First-principles data

CoLa2O6Sn in P2_1/c
functional: r2SCAN+U
unit cell volume: 262.8 Å³
number of atoms in the cell: 20